PBEsol+DMFT run on SnCu14Mn in P4/mmm finished: largest screened d-shell local moment in the paramagnetic phase = 3.583 μB, maximum equal-time d-shell moment = 3.696 μB
PBEsol+DMFT run on CoLi2Sr2O2Se2 in I4/mmm finished: largest screened d-shell local moment in the paramagnetic phase = 2.829 μB, maximum equal-time d-shell moment = 2.870 μB